{"compound": "Ba3PtAs", "space_group": "P21/c", "method": "r²SCAN+rVV10", "net moment [μB per atom]": 0.13}
{"compound": "KCeSiSe4", "space_group": "P21", "method": "r²SCAN+rVV10", "net moment [μB per atom]": 0.14}